DFT results

Calculations on Bi15CuTi15MoO56 [C2] with DFT (r2SCAN) yield a formation energy of -2.4 eV per atom.
Calculations on GaAlP2 [C2/m] with r2SCAN+D3(BJ) (remark: doubtful) yield a static dielectric constant of 11.